Calculated properties

potassium molybdenum bromide (K₂MoBr₆) (No. 87)
functional: r2SCAN+U+rVV10
unit cell volume (Z = 2): 548.5 Å³

lanthanum iridium oxide (LaIrO₃) (No. 62)
functional: HSE
unit cell volume: 251.4 Å³
number of atoms in the cell: 20
volume per atom: 12.57 Å³

C20H13Br2N (P-1)
functional: HSE06+D3
unit cell volume (72 atoms): 863.3 Å³

iron scandium oxide (FeScO₃) (No. 62)
functional: r2SCAN+U
unit cell volume: 206.2 Å³
number of formula units Z: 4

NiAs-type SnCu (P63/mmc)
functional: PET-MAD-S 1.6 (machine-learned potential)
unit cell volume: 75.04 Å³
number of atoms in the cell: 4

Cd4Zn2Se3Te3 (Cm)
functional: GGA-PBE
unit cell volume: 737.1 Å³
number of atoms in the cell: 24
volume per atom: 30.71 Å³

Hf-Zn-Ga compound Hf₃Zn₄Ga₂ (No. 12)
functional: r²SCAN
unit cell volume (18 atoms): 297.7 Å³
volume per atom: 16.54 Å³

Zr-Co-Cu-Sn compound Zr₂CoCuSn₂ (No. 156)
functional: r²SCAN
unit cell volume (6 atoms): 112.1 Å³
volume per atom: 18.68 Å³

niobium vanadium nitride (NbVN₂) (No. 26)
functional: SevenNet-0 (machine-learned potential)
unit cell volume (8 atoms): 81.02 Å³

TaVO3F4 (Pm)
functional: r²SCAN
unit cell volume (9 atoms): 128.7 Å³

BeZnSe2 (Pmc21)
functional: MACE-MPA-0 (machine-learned potential)
unit cell volume: 164.5 Å³
number of atoms in the cell: 8

silver molybdenum oxide (Ag₆Mo₁₀O₃₃) (No. 2)
functional: PBE+D3
unit cell volume (49 atoms): 662.5 Å³
volume per atom: 13.52 Å³

cobalt nickel silicide (CoNi₃Si₄) (No. 6)
functional: GGA-PBE
unit cell volume: 96.87 Å³
number of atoms in the cell: 8
volume per atom: 12.11 Å³

Mg2Y3Ga (P-3m1)
functional: GGA-PBEsol
unit cell volume: 147.7 Å³
number of atoms in the cell: 6
volume per atom: 24.61 Å³

ordered Hf₀.₂₅Zr₀.₇₅C (No. 139)
functional: SG4
unit cell volume: 201.2 Å³
number of atoms in the cell: 16

GaAlIn₂As₃Sb (No. 25)
functional: r²SCAN
unit cell volume: 216.1 Å³
number of formula units Z: 1

SbH₄Br (No. 129)
functional: r2SCAN+D3(BJ)
unit cell volume (12 atoms): 179.1 Å³

Zr3AuZn2 (P4/mmm)
functional: GGA-PBEsol
unit cell volume (6 atoms): 110.0 Å³
volume per atom: 18.34 Å³

Au₂Cs₄AsSb (No. 38)
functional: r²SCAN
unit cell volume: 637.3 Å³
number of formula units Z: 2
volume per atom: 39.83 Å³

La-Ti-Ni-Zn compound LaTiNi₂Zn (No. 119)
functional: GGA-PBEsol
unit cell volume (10 atoms): 168.2 Å³

GeZrO3 (Pm-3m)
functional: r²SCAN
unit cell volume (Z = 1): 69.41 Å³

La-Ni-In compound La₄Ni₃In₁₆ (No. 123)
functional: r²SCAN
unit cell volume (23 atoms): 552.0 Å³
volume per atom: 24.00 Å³

tantalum nickel carbide (Ta₃Ni₂C₃) (No. 129)
functional: r²SCAN
unit cell volume (16 atoms): 180.5 Å³

AgIr2CuAl4 (P4mm)
functional: GGA-PBEsol
unit cell volume: 111.4 Å³
number of atoms in the cell: 8